monoclinic VAsO2Cl (space group P21/m)
functional: r2SCAN+U
electron density-of-states effective mass: 1.7 m₀
effective density of states at the conduction band edge at 300 K: 5.3e+19 cm^-3
energy offset of the next same-spin conduction band: 0.13 eV
effective hole mass: 10 m₀
density-of-states mass m_d* for holes: 6.6 m₀
hole effective density of states (Nv) at 300 K: 4.3e+20 cm^-3

monoclinic PdN2F2 (space group C2/m)
functional: r2SCAN+rVV10
electron density-of-states effective mass: 20 m₀
effective density of states at the conduction band edge at 300 K: 2.3e+21 cm^-3
spacing of the two lowest CBs: 2.71 eV
effective hole mass: 3.4 m₀
density-of-states mass m_d* for holes: 4.9 m₀
hole effective density of states (Nv) at 300 K: 2.7e+20 cm^-3

monoclinic La2ZnS4 (space group P21/m)
functional: r2SCAN meta-GGA
electron density-of-states effective mass: 0.47 m₀
effective density of states at the conduction band edge at 300 K: 8.2e+18 cm^-3
spacing of the two lowest CBs: 1.28 eV
effective hole mass: 0.70 m₀
density-of-states mass m_d* for holes: 1.2 m₀
hole effective density of states (Nv) at 300 K: 3.5e+19 cm^-3

monoclinic RbCeTiS4 (space group P21/m)
functional: r2SCAN+rVV10
electron density-of-states effective mass: 14 m₀
effective density of states at the conduction band edge at 300 K: 1.4e+21 cm^-3
energy offset of the next same-spin conduction band: 0.00 eV
energy offset to the CBM of the other spin channel: 0.30 eV
density-of-states mass m_d* for holes: 20 m₀
hole effective density of states (Nv) at 300 K: 2.2e+21 cm^-3

cubic ScMgIrSn (space group F-43m)
functional: r2SCAN meta-GGA
electron density-of-states effective mass: 3.9 m₀
effective density of states at the conduction band edge at 300 K: 1.9e+20 cm^-3
spacing of the two lowest CBs: 1.09 eV
effective hole mass: 0.42 m₀
density-of-states mass m_d* for holes: 2.8 m₀
hole effective density of states (Nv) at 300 K: 1.2e+20 cm^-3

rhombohedral MnTi2GeO6 (space group R3)
functional: r2SCAN+U
electron density-of-states effective mass: 19 m₀
effective density of states at the conduction band edge at 300 K: 2.2e+21 cm^-3
energy offset of the next same-spin conduction band: 0.01 eV
effective hole mass: 2.1 m₀
density-of-states mass m_d* for holes: 2.4 m₀
hole effective density of states (Nv) at 300 K: 9.6e+19 cm^-3

orthorhombic Er2S3 (space group Pnma)
functional: r2SCAN meta-GGA
electron density-of-states effective mass: 0.45 m₀
effective density of states at the conduction band edge at 300 K: 7.6e+18 cm^-3
spacing of the two lowest CBs: 0.91 eV
effective hole mass: 0.74 m₀
density-of-states mass m_d* for holes: 0.82 m₀
hole effective density of states (Nv) at 300 K: 1.8e+19 cm^-3

Ba2ZrGeO6 (space group Fm-3m)
functional: r2SCAN meta-GGA
electron density-of-states effective mass: 0.94 m₀
effective density of states at the conduction band edge at 300 K: 2.3e+19 cm^-3
spacing of the two lowest CBs: 0.32 eV
effective hole mass: 2.0 m₀
density-of-states mass m_d* for holes: 6.8 m₀
hole effective density of states (Nv) at 300 K: 4.4e+20 cm^-3

orthorhombic CsGd2CuTeS3 (space group Cmcm)
functional: r2SCAN+rVV10
electron density-of-states effective mass: 0.72 m₀
effective density of states at the conduction band edge at 300 K: 1.5e+19 cm^-3
energy offset of the next same-spin conduction band: 0.03 eV
effective hole mass: 2.4 m₀
density-of-states mass m_d* for holes: 4.7 m₀
hole effective density of states (Nv) at 300 K: 2.6e+20 cm^-3

tetragonal Zn2VO(PO4)2 (space group I4cm)
functional: r2SCAN+U
electron density-of-states effective mass: 20 m₀
effective density of states at the conduction band edge at 300 K: 2.3e+21 cm^-3
energy offset of the next same-spin conduction band: 0.00 eV
density-of-states mass m_d* for holes: 31 m₀
hole effective density of states (Nv) at 300 K: 4.3e+21 cm^-3
separation of the two highest valence bands in the VBM spin channel: 1.20 eV

monoclinic BaSrB2O5 (space group P21/c)
functional: r2SCAN meta-GGA
electron density-of-states effective mass: 0.51 m₀
effective density of states at the conduction band edge at 300 K: 9.1e+18 cm^-3
spacing of the two lowest CBs: 0.15 eV
effective hole mass: 11 m₀
density-of-states mass m_d* for holes: 11 m₀
hole effective density of states (Nv) at 300 K: 9.7e+20 cm^-3

CuCdPtO4 (space group Imma)
functional: r2SCAN meta-GGA
electron density-of-states effective mass: 4.6 m₀
effective density of states at the conduction band edge at 300 K: 2.5e+20 cm^-3
energy offset of the next same-spin conduction band: 0.04 eV
effective hole mass: 3.3 m₀
density-of-states mass m_d* for holes: 4.2 m₀
hole effective density of states (Nv) at 300 K: 2.2e+20 cm^-3

monoclinic ZnAl2VO6 (space group C2/c)
functional: r2SCAN+U
electron density-of-states effective mass: 4.9 m₀
effective density of states at the conduction band edge at 300 K: 2.7e+20 cm^-3
energy offset of the next same-spin conduction band: 0.08 eV
energy offset to the CBM of the other spin channel: 0.77 eV
effective hole mass: 5.6 m₀
density-of-states mass m_d* for holes: 6.1 m₀

Fr2KCrH6 (space group Fm-3m)
functional: r2SCAN meta-GGA
electron density-of-states effective mass: 5.2 m₀
effective density of states at the conduction band edge at 300 K: 3e+20 cm^-3
energy offset of the next same-spin conduction band: 0.03 eV
density-of-states mass m_d* for holes: 33 m₀
hole effective density of states (Nv) at 300 K: 4.7e+21 cm^-3
separation of the two highest valence bands in the VBM spin channel: 0.00 eV

triclinic SrBi4Fe5O15 (space group P1)
functional: r2SCAN+U
electron density-of-states effective mass: 1.7 m₀
effective density of states at the conduction band edge at 300 K: 5.6e+19 cm^-3
energy offset of the next same-spin conduction band: 2.47 eV
energy offset to the CBM of the other spin channel: 1.87 eV
effective hole mass: 3.5 m₀
density-of-states mass m_d* for holes: 2.3 m₀

trigonal CsSc(SO4)2 (space group P-3m1)
functional: r2SCAN meta-GGA
electron density-of-states effective mass: 2.1 m₀
effective density of states at the conduction band edge at 300 K: 7.4e+19 cm^-3
spacing of the two lowest CBs: 0.27 eV
effective hole mass: 5.5 m₀
density-of-states mass m_d* for holes: 20 m₀
hole effective density of states (Nv) at 300 K: 2.2e+21 cm^-3

rhombohedral CsIn2NpCl6 (space group R3)
functional: r2SCAN+rVV10
electron density-of-states effective mass: 18 m₀
effective density of states at the conduction band edge at 300 K: 1.9e+21 cm^-3
energy offset of the next same-spin conduction band: 0.10 eV
energy offset to the CBM of the other spin channel: 0.57 eV
density-of-states mass m_d* for holes: 17 m₀
hole effective density of states (Nv) at 300 K: 1.8e+21 cm^-3

tetragonal Ba4BiPO (space group I4mm)
functional: r2SCAN+rVV10
electron density-of-states effective mass: 0.33 m₀
effective density of states at the conduction band edge at 300 K: 4.8e+18 cm^-3
spacing of the two lowest CBs: 0.38 eV
effective hole mass: 0.37 m₀
density-of-states mass m_d* for holes: 0.87 m₀
hole effective density of states (Nv) at 300 K: 2e+19 cm^-3

hexagonal BaGa4O7 (space group P63/m)
functional: r2SCAN meta-GGA
electron density-of-states effective mass: 0.32 m₀
effective density of states at the conduction band edge at 300 K: 4.5e+18 cm^-3
spacing of the two lowest CBs: 0.97 eV
effective hole mass: 2.6 m₀
density-of-states mass m_d* for holes: 9.7 m₀
hole effective density of states (Nv) at 300 K: 7.6e+20 cm^-3

RbCrBr3 (space group P-1)
functional: r2SCAN+U+rVV10
electron density-of-states effective mass: 5.1 m₀
effective density of states at the conduction band edge at 300 K: 2.9e+20 cm^-3
energy offset of the next same-spin conduction band: 2.10 eV
energy offset to the CBM of the other spin channel: 0.04 eV
effective hole mass: 6.1 m₀
density-of-states mass m_d* for holes: 6.5 m₀

triclinic Cu6Zn3As4S12 (space group P1)
functional: r2SCAN meta-GGA
electron density-of-states effective mass: 1.4 m₀
effective density of states at the conduction band edge at 300 K: 4.2e+19 cm^-3
spacing of the two lowest CBs: 0.10 eV
effective hole mass: 0.82 m₀
density-of-states mass m_d* for holes: 1.5 m₀
hole effective density of states (Nv) at 300 K: 4.5e+19 cm^-3

Cs2PdBr3Cl (space group Amm2)
functional: r2SCAN+rVV10
electron density-of-states effective mass: 2.2 m₀
effective density of states at the conduction band edge at 300 K: 8e+19 cm^-3
spacing of the two lowest CBs: 3.55 eV
effective hole mass: 8.9 m₀
density-of-states mass m_d* for holes: 6.7 m₀
hole effective density of states (Nv) at 300 K: 4.3e+20 cm^-3

rhombohedral Cs2Pb(TeO3)2 (space group R-3m)
functional: r2SCAN meta-GGA
electron density-of-states effective mass: 0.68 m₀
effective density of states at the conduction band edge at 300 K: 1.4e+19 cm^-3
spacing of the two lowest CBs: 0.36 eV
effective hole mass: 2.7 m₀
density-of-states mass m_d* for holes: 8.4 m₀
hole effective density of states (Nv) at 300 K: 6.1e+20 cm^-3

monoclinic GeTeBr (space group C2/m)
functional: r2SCAN+rVV10
electron density-of-states effective mass: 0.52 m₀
effective density of states at the conduction band edge at 300 K: 9.5e+18 cm^-3
spacing of the two lowest CBs: 0.67 eV
effective hole mass: 0.38 m₀
density-of-states mass m_d* for holes: 2.0 m₀
hole effective density of states (Nv) at 300 K: 6.8e+19 cm^-3

monoclinic Ag4GeTe3 (space group Cc)
functional: r2SCAN+rVV10
electron density-of-states effective mass: 1.2 m₀
effective density of states at the conduction band edge at 300 K: 3.3e+19 cm^-3
spacing of the two lowest CBs: 0.05 eV
effective hole mass: 0.56 m₀
density-of-states mass m_d* for holes: 1.1 m₀
hole effective density of states (Nv) at 300 K: 2.9e+19 cm^-3

monoclinic Cs3Nd2HoO6 (space group C2/m)
functional: r2SCAN meta-GGA
electron density-of-states effective mass: 1.1 m₀
effective density of states at the conduction band edge at 300 K: 3.1e+19 cm^-3
spacing of the two lowest CBs: 0.98 eV
effective hole mass: 2.8 m₀
density-of-states mass m_d* for holes: 7.0 m₀
hole effective density of states (Nv) at 300 K: 4.6e+20 cm^-3

C19H16N2O2S (space group P-1)
functional: r2SCAN+rVV10
electron density-of-states effective mass: 14 m₀
effective density of states at the conduction band edge at 300 K: 1.4e+21 cm^-3
spacing of the two lowest CBs: 0.13 eV
effective hole mass: 5.5 m₀
density-of-states mass m_d* for holes: 4.6 m₀
hole effective density of states (Nv) at 300 K: 2.5e+20 cm^-3

BiTeBr (space group P63mc)
functional: r2SCAN+rVV10
electron density-of-states effective mass: 0.28 m₀
effective density of states at the conduction band edge at 300 K: 3.7e+18 cm^-3
spacing of the two lowest CBs: 0.20 eV
effective hole mass: 0.85 m₀
density-of-states mass m_d* for holes: 1.6 m₀
hole effective density of states (Nv) at 300 K: 5e+19 cm^-3

trigonal BiGeSbO6 (space group P-31c)
functional: r2SCAN meta-GGA
electron density-of-states effective mass: 0.45 m₀
effective density of states at the conduction band edge at 300 K: 7.6e+18 cm^-3
spacing of the two lowest CBs: 0.94 eV
effective hole mass: 0.66 m₀
density-of-states mass m_d* for holes: 1.0 m₀
hole effective density of states (Nv) at 300 K: 2.6e+19 cm^-3

spinel HgCr2S4
functional: r2SCAN meta-GGA
electron density-of-states effective mass: 0.076 m₀
effective density of states at the conduction band edge at 300 K: 5.2e+17 cm^-3
energy offset of the next same-spin conduction band: 1.21 eV
energy offset to the CBM of the other spin channel: 0.95 eV
effective hole mass: 3.6 m₀
density-of-states mass m_d* for holes: 8.6 m₀

CsAcTiO4 (space group P21/m)
functional: r2SCAN meta-GGA
electron density-of-states effective mass: 0.59 m₀
effective density of states at the conduction band edge at 300 K: 1.1e+19 cm^-3
spacing of the two lowest CBs: 0.42 eV
effective hole mass: 6.9 m₀
density-of-states mass m_d* for holes: 12 m₀
hole effective density of states (Nv) at 300 K: 1.1e+21 cm^-3

DyPN2 (space group Pmmn)
functional: r2SCAN meta-GGA
electron density-of-states effective mass: 1.1 m₀
effective density of states at the conduction band edge at 300 K: 2.8e+19 cm^-3
spacing of the two lowest CBs: 0.00 eV
effective hole mass: 0.70 m₀
density-of-states mass m_d* for holes: 1.4 m₀
hole effective density of states (Nv) at 300 K: 4.3e+19 cm^-3